| compound | space group | case | theory | remark | result |
|---|---|---|---|---|---|
| Y3CuSiS7 | P63 | F on S's site, site 6c at 0.11 0.58 0.74, in the growth that favours it most | r2SCAN with HSE06 band edges | - | E_form (EF at midgap) 1.00 eV |
| cubic CH4 | I-43m | at 1.5 GPa | vdW-DF | - | electron band mass 0.66 m_e |
| rhombohedral BaSrBiAt | R3m | - | r2SCAN+rVV10 | - | mh (∥ ab) 1.5 m_e; m*h,∥c 2.0 m_e |
| orthorhombic MnFe2B4 | Immm | - | r2SCAN meta-GGA | - | ħω_p (intraband, unscreened) 2.76 eV; percentage of solar radiation absorbed by an opaque slab 46 %; luminous transmittance T_lum for a 10 nm thin film 21 %; average interband dielectric loss factor ε″ over the 800–2500 nm band 34 |
| hexagonal NbCrSi | P-62m | - | r2SCAN meta-GGA | - | Nb phonon band center 179 cm^-1; Cr phonon band center 234 cm^-1; Si phonon band center 351 cm^-1 |
| rhombohedral VMnCo4Si2 | R-3m | - | r2SCAN meta-GGA | 74% if the elements aren't told apart | area fraction of the dominant facet family in the Wulff shape 37 % |
| orthorhombic V2RuRh | Amm2 | - | r2SCAN meta-GGA | - | compression modulus 245 GPa |
| monoclinic CoMnSeO6 | C2/c | - | r2SCAN+U | - | phonon contribution to the Helmholtz free energy (T = 50 K) 82 meV/atom; phonon contribution to the Helmholtz free energy (T = 100 K) 81 meV/atom; phonon contribution to the Helmholtz free energy (T = 200 K) 76 meV/atom; phonon contribution to the Helmholtz free energy (T = 298 K) 65 meV/atom; phonon contribution to the Helmholtz free energy (T = 1000 K) -144 meV/atom |
| LaAgO3 | Pbcm | holes | r2SCAN + SOC | The undoped crystal's own electrons and holes change the coefficient by 10 μV/K or more up to 10¹⁸ per cm³ at 900 K, and the second set's often at heavier doping and lower temperature too. Those values hang on the gap, and on giving electrons and holes the same relaxation time. r2SCAN usually makes a gap too narrow | Seebeck coefficient α for a doping density of 1e+18/cm³ at 600 K 764 μV/K; Seebeck coefficient α for a doping density of 1e+19/cm³ at 600 K 565 μV/K; Seebeck coefficient α for a doping density of 1e+20/cm³ at 600 K 368 μV/K; Seebeck coefficient α for a doping density of 1e+21/cm³ at 600 K 177 μV/K |
| melt-quenched amorphous ZrTiNi (atomic ratio Zr:Ti:Ni = 54:24:22) | - | - | r2SCAN meta-GGA | a learned potential made the glass; this method failed its lab check | thermal conductivity κ at 600 K 9.82 W/m-K |
| cubic CuCo4FeSe8 | F-43m | - | r2SCAN meta-GGA | - | number of 4p electrons per selenium atom in filled states 4.5; centre of gravity of the occupied Se 4p states with respect to the top of the valence band -3.66 eV |
| trigonal CsScMo2O8 | P-3m1 | Tb on the Sc site, under the most favorable growth conditions for the defect | r2SCAN with HSE06 band edges | - | E_form (EF at midgap) 0.42 eV |
| tetragonal ScTiN2 | P4/mmm | - | r2SCAN meta-GGA | - | atomic volume 10.3 Å³ per atom |
| (101)-oriented tetragonal MgCdSn2P4 surface | I-4 | a half layer of P termination above Cd, P and Sn, from the bulk band edges | HSE06 hybrid DFT | - | surface ionisation energy 5.27 eV |
| orthorhombic LaAuSi2 | Cmcm | - | r2SCAN meta-GGA | - | C11 162 GPa; C12 81.8 GPa; C13 52.8 GPa; C22 186 GPa; C23 76.9 GPa; C33 155 GPa |
| TbAu2TlAs2 | P-3m1 | - | r2SCAN meta-GGA | - | ΔHf -0.62 eV/atom |